First-principles data

Ta<sub>2</sub>GaC MAX phase [P6<sub>3</sub>/mmc], (0001) surface plane by DFT-r2SCAN (remark: on the Ta side of (0001), next to Ta) -> r2SCAN E<sub>act</sub> for H<sub>2</sub>O_ads dissociation 0.35 eV, E<sub>FS</sub>(H<sub>2</sub>O dissociation, adjacent fragments, r²SCAN) -2.83 eV, E<sub>TS</sub>(H<sub>2</sub>O dissociation, r²SCAN) -0.42 eV
Ni<sub>5</sub>Pd<sub>2</sub> [Ibam], (110) surface plane by DFT-r2SCAN (remark: on (110), O next to Ni, H to Ni and Pd) -> r2SCAN E<sub>act</sub> for H<sub>2</sub>O_ads dissociation 0.94 eV, E<sub>a</sub>(H<sub>2</sub>O(g) dissociative adsorption, r2SCAN) 0.37 eV, E<sub>TS</sub>(H<sub>2</sub>O dissociation, r²SCAN) 0.37 eV
Nb3Ni3Ga2 [Cmcm], (001) surface by DFT-r2SCAN (remark: on (001), next to Nb and Ni) -> r2SCAN E<sub>act</sub> for H<sub>2</sub>O_ads dissociation 0.59 eV, E<sub>TS</sub>(H<sub>2</sub>O dissociation, r²SCAN) -0.134 eV, E<sub>FS</sub>(H<sub>2</sub>O dissociation, adjacent fragments, r²SCAN) -1.68 eV